Simulation summary

DFT (PBEsol) gives B1 NaBr an electron effective mass of 0.31 electron masses.
rVV10 predicts that ZnPbSe2 (P63mc, hexagonal) has an electron effective mass of 0.25 electron masses.
DFT (r2SCAN) gives rock-salt BaTe (Fm-3m) (+2% biaxial strain in the (001) plane, other dimensions held) (remark: doubtful) an electron effective mass of 0.40 electron masses.
DFT (PBEsol) gives Ba2ClF3 (Pn-3m) an electron effective mass of 0.49 electron masses.
GLLB-SC predicts that Mg3AsH3 (Pm-3m, cubic) has an electron effective mass of 0.32 electron masses.
DFT (PBE) gives NbYO4 (P-4m2, tetragonal) (at 16 GPa) (remark: doubtful) an electron effective mass of 0.61 electron masses.
DFT-LDA predicts that MgCd2Te3 (P3m1) has an electron effective mass of 0.09 electron masses.
DFT (PBE) predicts that ordered Sc0.75Al0.25N (I4/mmm, tetragonal) (-0.5% equibiaxial strain in (001)) (remark: doubtful) has an electron effective mass of 0.21 electron masses.
DFT (r2SCAN) predicts that ordered Mg0.5Zn0.5O (P-4m2, tetragonal) has an electron effective mass of 0.29 electron masses.
DFT (r2SCAN) predicts that SnO (C2/c, monoclinic) has an electron effective mass of 0.35 electron masses.
rSCAN predicts that Al2InP2Sb (I-4m2, tetragonal) has an electron effective mass of 0.38 electron masses.
DFT (r2SCAN) gives CdSiP2 (I-42d, tetragonal) an electron effective mass of 0.36 electron masses.
DFT (PBE) predicts that HfSiC2 (P3m1, trigonal) (uniaxial strain ε = +2% along [1-100]) has an electron effective mass of 0.35 electron masses.
GLLB-SC predicts that Ge2STe (R3m) (-0.5% biaxial strain in the (0001) plane) has an electron effective mass of 0.32 electron masses.
RPBE predicts that rocksalt BaS (-0.75% equibiaxial strain in (111)) has an electron effective mass of 0.46 electron masses.
DFT-LDA predicts that GaSb (at 2 GPa) has an electron effective mass of 0.02 electron masses. In experiments on GaSb (F-43m) at ambient pressure, the electron mass is 0.041 m_e (300 K).
DFT (PBEsol) predicts that bromargyrite (AgBr) has an electron effective mass of 0.18 electron masses. Experiment gives AgBr (Fm-3m) an electron mass of 0.29 m_e (polaron).
DFT (PBE) predicts that CaCN2 (R-3m, rhombohedral) (at 6 GPa) (remark: doubtful) has an electron effective mass of 0.79 electron masses.
DFT (PBE) predicts that ordered Sc0.5Ga0.5N (P3m1, trigonal) has an electron effective mass of 0.22 electron masses.
DFT (r2SCAN) predicts that NaNCO (R3m, rhombohedral) (+1.5% equibiaxial strain in (0001), other strain components zero) has an electron effective mass of 0.64 electron masses.
GFN1-xTB (tight binding) gives a freestanding sheet of MoSSe (uniaxial ΔL/L_0 = +0.75% along the in-plane direction orthogonal to a shortest lattice vector) an electron effective mass of 0.56 electron masses.
DFT (r2SCAN) gives rocksalt AgCl (Fm-3m, cubic) (at 4 GPa) an electron effective mass of 0.28 electron masses. When AgCl (Fm-3m) at ambient pressure is measured, the electron mass is 0.43 m_e.
DFT (r2SCAN) predicts that BiSCl (Pmmn, orthorhombic) has an electron effective mass of 0.38 electron masses.
GLLB-SC predicts that ordered CdS0.5Se0.5 (P-4m2, tetragonal) (uniaxial strain ε = -1% along [001]) has an electron effective mass of 0.13 electron masses.
r2SCAN+D3(BJ) gives defect chalcopyrite Ga2HgTe4 (remark: doubtful) an electron effective mass of 0.13 electron masses.
DFT-LDA predicts that 2H delafossite GaCuO2 has an electron effective mass of 0.50 electron masses.
DFT (r2SCAN) predicts that Pb3AsO4Br3 (R3m, rhombohedral) has an electron effective mass of 1.35 electron masses.
PW91 gives zinc-blende CdTe (F-43m) (+1.5% biaxial strain in the (001) plane, other dimensions held) an electron effective mass of 0.05 electron masses. Experimentally, unstrained CdTe (F-43m) has an electron mass of 0.11 m_e (density-of-states).
DFT (PBE) gives ZnS (F-43m, cubic) (at the lattice parameters of ZnSe) an electron effective mass of 0.13 electron masses. When unstrained ZnS (zincblende, F-43m) is measured, the electron mass is 0.3 m_e (298 K).
MS2 gives rutile SnO2 (P42/mnm, tetragonal) (-1% equibiaxial strain in (001)) an electron effective mass of 0.19 electron masses. Experiment gives unstrained SnO2 (P42/mnm) an electron mass of 0.3 m_e (density-of-states).
DFT (PBEsol) gives rock-salt SrTe (Fm-3m) (-0.8% biaxial strain in the (001) plane) (remark: doubtful) an electron effective mass of 0.33 electron masses.
LDA (VWN) predicts that half-Heusler ZnLiP (at 8 GPa) has an electron effective mass of 0.31 electron masses.